{"formula": "MgIr2Zn5", "sg": "I4mm", "xc": "r2SCAN meta-GGA", "unit cell volume [Å³]": 223.2, "number of formula units Z": 2}
{"formula": "In2HfSe3", "sg": "C2/m", "xc": "r2SCAN+rVV10", "volume of the unit cell (Z = 4) [Å³]": 633.8}
{"formula": "TlPb₂S₂Br", "sg": "No. 12", "xc": "r2SCAN+rVV10", "volume of the conventional unit cell [Å³]": 679.2, "number of formula units Z": 4}
{"formula": "D022 NbAl₃", "sg": "No. 139", "xc": "DFT-LDA", "volume of the unit cell (Z = 2) [Å³]": 122.2}